At the r2SCAN+rVV10 level, FeCrSe4 [C2/m] shows an elastic constant (C46) of -8.4 GPa. According to DFT (r2SCAN), monoclinic CuScSnSe3 [P21/m] has an elastic constant (C11) of 81.7 GPa, an elastic constant (C12) of 15.2 GPa, an elastic constant (C13) of 27.2 GPa, an elastic constant (C22) of 91.9 GPa, an elastic constant (C23) of 27.7 GPa and an elastic constant (C33) of 72.8 GPa. According to DFT (r2SCAN), monoclinic Cu5Zn [C2/m] has an elastic constant (C11) of 227 GPa, an elastic constant (C12) of 137 GPa, an elastic constant (C13) of 97.0 GPa, an elastic constant (C22) of 189 GPa, an elastic constant (C23) of 136 GPa and an elastic constant (C33) of 226 GPa. At the r2SCAN+rVV10 level, C12H14CuN4O4 [Fdd2] shows an elastic constant (C11) of 31.6 GPa, an elastic constant (C12) of 23.6 GPa, an elastic constant (C13) of 6.1 GPa, an elastic constant (C22) of 43.6 GPa, an elastic constant (C23) of -0.7 GPa and an elastic constant (C33) of 16.1 GPa. According to DFT (r2SCAN), orthorhombic HoZn2 [Imma] has an elastic constant (C44) of 44.4 GPa, an elastic constant (C55) of 60.6 GPa and an elastic constant (C66) of 42.9 GPa. At the DFT (r2SCAN) level, monoclinic Ba2Cu2O3 [C2/m] shows an elastic constant (C46) of 5.4 GPa. According to r2SCAN+rVV10, Ba6BiSb2As [P21/c] has an elastic constant (C44) of 9.2 GPa, an elastic constant (C55) of 3.4 GPa, an elastic constant (C66) of 12.2 GPa, an elastic constant (C15) of -0.7 GPa, an elastic constant (C25) of -2.0 GPa and an elastic constant (C35) of 0.9 GPa. According to DFT (r2SCAN), monoclinic TcAl4 [Cm] has an elastic constant (C44) of 82.1 GPa, an elastic constant (C55) of 71.4 GPa, an elastic constant (C66) of 77.1 GPa, an elastic constant (C15) of 19.7 GPa, an elastic constant (C25) of -11.5 GPa and an elastic constant (C35) of 24.0 GPa. At the r2SCAN+U level, orthorhombic CaZnCo2F8 [Cmmm] shows an elastic constant (C44) of 23.7 GPa, an elastic constant (C55) of 40.0 GPa and an elastic constant (C66) of 7.7 GPa. According to DFT (r2SCAN), trigonal Mg2Pd3Sb [P-3m1] has an elastic constant (C11) of 181 GPa, an elastic constant (C12) of 84.9 GPa, an elastic constant (C13) of 74.8 GPa, an elastic constant (C33) of 200 GPa, an elastic constant (C44) of 30.9 GPa and an elastic constant (C14) of -22.0 GPa. According to DFT (r2SCAN), monoclinic SrZrGe2O7 [C2] has an elastic constant (C11) of 232 GPa, an elastic constant (C12) of 76.5 GPa, an elastic constant (C13) of 97.1 GPa, an elastic constant (C22) of 153 GPa, an elastic constant (C23) of 105 GPa and an elastic constant (C33) of 187 GPa. According to DFT (r2SCAN), hexagonal Ti4SnGeN2 [P-6m2] has an elastic constant (C11) of 239 GPa, an elastic constant (C12) of 103 GPa, an elastic constant (C13) of 132 GPa, an elastic constant (C33) of 283 GPa and an elastic constant (C44) of 111 GPa. According to DFT (r2SCAN), SrTiSi2O7 [C2] has an elastic constant (C44) of 101 GPa, an elastic constant (C55) of 94.3 GPa, an elastic constant (C66) of 59.9 GPa, an elastic constant (C15) of -2.2 GPa, an elastic constant (C25) of 38.7 GPa and an elastic constant (C35) of 11.6 GPa. At the DFT (r2SCAN) level, KPO2NH [R-3] shows an elastic constant (C15) of 1.1 GPa. According to r2SCAN+rVV10, triclinic C10H10N4OS [P-1] has an elastic constant (C11) of 35.0 GPa, an elastic constant (C12) of 25.2 GPa, an elastic constant (C13) of 10.1 GPa, an elastic constant (C22) of 29.4 GPa, an elastic constant (C23) of 10.4 GPa and an elastic constant (C33) of 22.8 GPa. According to r2SCAN+rVV10, monoclinic CuCdAlTe3 [Cm] has an elastic constant (C44) of 25.4 GPa, an elastic constant (C55) of 23.0 GPa, an elastic constant (C66) of 15.3 GPa, an elastic constant (C15) of -2.3 GPa, an elastic constant (C25) of -6.4 GPa and an elastic constant (C35) of 9.1 GPa. At the DFT (r2SCAN) level, tetragonal Y4RuZn3 [P4/mmm] shows an elastic constant (C11) of 127 GPa, an elastic constant (C12) of 52.4 GPa, an elastic constant (C13) of 53.0 GPa, an elastic constant (C33) of 101 GPa, an elastic constant (C44) of 43.2 GPa and an elastic constant (C66) of 43.2 GPa. At the DFT (r2SCAN) level, cubic Zn3N2 shows an elastic constant (C11) of 223 GPa, an elastic constant (C12) of 117 GPa and an elastic constant (C44) of 75.5 GPa. At the DFT (r2SCAN) level, triclinic Sc4Ti3O12 [P1] shows an elastic constant (C44) of 87.9 GPa, an elastic constant (C55) of 109 GPa, an elastic constant (C66) of 93.9 GPa, an elastic constant (C14) of -6.1 GPa, an elastic constant (C15) of 25.1 GPa and an elastic constant (C16) of 12.0 GPa. At the DFT (r2SCAN) level, monoclinic Ca2Mg3Si4 [C2/m] shows an elastic constant (C44) of 36.7 GPa, an elastic constant (C55) of 34.0 GPa, an elastic constant (C66) of 28.6 GPa, an elastic constant (C15) of 7.3 GPa, an elastic constant (C25) of 1.7 GPa and an elastic constant (C35) of -9.5 GPa. At the r2SCAN+rVV10 level, monoclinic CsKVS3 [C2/m] shows an elastic constant (C46) of -1.1 GPa. According to r2SCAN+rVV10, Ta2PtSe6 [C2/m] has an elastic constant (C46) of -6.0 GPa. According to r2SCAN+U, rhombohedral Li2CoMn3O8 [R-3m] has an elastic constant (C11) of 268 GPa, an elastic constant (C12) of 80.4 GPa, an elastic constant (C13) of 60.5 GPa, an elastic constant (C33) of 195 GPa, an elastic constant (C44) of 48.4 GPa and an elastic constant (C14) of 13.5 GPa. According to r2SCAN+rVV10, RbYTe2 [P63/mmc] has an elastic constant (C11) of 55.5 GPa, an elastic constant (C12) of 20.6 GPa, an elastic constant (C13) of 19.4 GPa, an elastic constant (C33) of 54.4 GPa and an elastic constant (C44) of 20.9 GPa.